r2SCAN run on Ca3Sn2S7 (space group No. 55) finished: formation enthalpy = -1.40 eV per atom
r²SCAN+rVV10 run on BaNiPuSe3 (space group Cmcm) finished: average Bader charge of Ba = 1.43 e, average Bader charge of Ni = 0.23 e, average Bader charge of Pu = 1.67 e, average Bader charge of Se = -1.11 e